Calculated properties

crystal & space group & method & result \\
\hline
C4H6ClN3O4 & P2_1/c, #14 & r2SCAN+rVV10 & electron density of states mass 6.5 m_e; effective density of conduction states at 300 K 4.1e+20 per cm³; distance to the next conduction band 0.00 eV; hole mass 7.5 m_e; hole density of states mass 8.8 m_e; effective density of valence states at 300 K 6.5e+20 per cm³ \\
Mg2Cd4SeTe5 & P3m1, #156 & HSE06 & mean electron mass 0.15 m_e \\